Simulation summary

[r2SCAN] tetragonal La₄Si₂O₇S₃ (space group I4₁/amd), at T = 300 K: median mean free path Λ of thermal energy carriers = 22 nm, median group velocity of heat-carrying phonons = 2.8 km/s, κ-weighted median phonon relaxation time = 7.2 ps
[PBEsol] β-SrHN, (110) face, 10.4 Å slab: valence band maximum below the vacuum level = 3.03 eV
[HSE06 with spin–orbit coupling] CdₓMg₁₋ₓS (x = 0.9375)–InₓGa₁₋ₓAs (x = 0.4375) heterointerface, pseudomorphic on InP(110): valence-band edge of Cd₀.₉₃₇₅Mg₀.₀₆₂₅S above that of In₀.₄₃₇₅Ga₀.₅₆₂₅As = -1.470 eV, computed bandgap of Cd₀.₉₃₇₅Mg₀.₀₆₂₅S = 2.189 eV, computed bandgap of In₀.₄₃₇₅Ga₀.₅₆₂₅As = 0.601 eV
[r2SCAN] monoclinic MgZn₃O₄ (space group Cm): formation energy from the elements = -1.93 eV/atom
[PBEsol] Fr2NaGaCl5F (space group I4mm), +1.8% shear strain between [110] and [001] (remark: without LO-TO splitting): ω_max(Γ) = 441 cm⁻¹
[r2SCAN with spin–orbit coupling] orthorhombic La₂Mg₄FePt (space group Amm2): MAE/V = 0.40 MJ/m³, magnetic anisotropy energy (MAE) = 0.47 meV per magnetic atom, magnetization due to electron spin = 0.13 T
[r2SCAN] Rb2NaTcF6 (space group I4/mmm): average volume per atom = 15.6 Å³/atom
[r2SCAN] Co6Ge2C (space group P4/mmm): real dielectric function ε_1(633 nm) = 3.6, imaginary dielectric function ε_2(633 nm) = 23
[r2SCAN] monoclinic Zr₅O₂ (space group C2/c): unscreened Drude plasma frequency ħω_p = 2.00 eV, smallest principal Drude plasma energy ħω_p = 1.72 eV, energy of the lowest plasmon mode = 15.04 eV, solar absorptance α_s (opaque) = 46 %, daylight transmittance of a 10 nm film = 23 %, width of the photon-energy range with hyperbolic dispersion = 0.00 eV
[r2SCAN] monoclinic Ba₃P₁₄ (space group P2₁/c): bulk modulus K = 23 GPa
[r2SCAN+rVV10] CsCl-type KCl: energy separation between the two highest valence bands = 0.89 eV
[r2SCAN] monoclinic PbHBrF₂ (space group P2₁/m): average QTAIM charge of Pb = 1.46 e, average QTAIM charge of H = 0.75 e, average QTAIM charge of Br = -0.61 e, average QTAIM charge of F = -0.80 e
[r2SCAN] KRhP4O12 (space group C2/m): effective mass of electrons = 7.70 m_0
[r2SCAN] tetragonal NaAcTc₂O₈ (space group I-4): ab-plane hole mass = 9.7 m_0
[r2SCAN] tetragonal LaFe₂GeSi (space group I4mm): interband imaginary permittivity ε″ at 3 eV = 15, interband imaginary permittivity ε″ at 5 eV = 9.5
[r2SCAN] orthorhombic SiS₂, (100) face: surface formation energy = 0.03 J m-2
[r2SCAN] orthorhombic Fe₂B₇ (space group Pbam), (010) face, B-terminated, with FeB, B and B beneath and, on the other side, terminated by 2 B, with B beneath: mean specific surface energy = 2.40 J m-2, average tensile surface stress (τ_11 + τ_22)/2 = 1.6 N/m
[r2SCAN with HSE06 band edges] monoclinic Lu(SeO₃)F (space group P2₁/m), Hf replacing Lu (Hf_Lu), in the growth environment that most promotes this defect: defect formation energy ΔH_D,q (q = -1, E_F = E_V) = 5.49 eV
[r2SCAN+rVV10] orthorhombic Ba₂MgAlTe₅ (space group Cmc2₁): Al quadrupolar coupling constant C_Q (absolute value) = 3.18 MHz, highest nuclear quadrupole resonance frequency of aluminum = 0.933 MHz
[r2SCAN+rVV10] triclinic In₃AsSe₆ (space group P-1), (010) face: surface electron affinity χ from a semilocal functional = 4.58 eV, surface ionisation potential from a semi-local functional = 5.30 eV
[r2SCAN] orthorhombic La₅Pt₂In₄ (space group Pbam): average volume per atom = 27.9 Å³/atom
[r2SCAN] tetragonal Y₂MgRh₄P₃ (space group P-4m2): real dielectric function ε_1(633 nm) = 2.5, imaginary dielectric function ε_2(633 nm) = 14
[HSE06] B3PS2 (space group R3m): computed VBM–CBM gap = 2.03 eV
[r2SCAN] orthorhombic TaIrB₃ (space group Cmcm): EFG V_zz (Ta) = 10.2 ×10²¹ V/m², Ta quadrupolar coupling constant C_Q (absolute value) = 784 MHz, highest nuclear quadrupole resonance frequency of tantalum = 167 MHz